SnWO4 (tin(II) tungstate) (P2_1/c)
functional: r2SCAN
density: 6.94 g/cm³
energy above competing phases: 26 meV/atom
cohesive energy: 5.76 eV/atom